First-principles data

According to r²SCAN, Zn₃Pt₂Ti (space group No. 12) has a C11 of 251 GPa, a C12 of 138 GPa, a C13 of 103 GPa, a C22 of 219 GPa, a C23 of 146 GPa and a C33 of 250 GPa.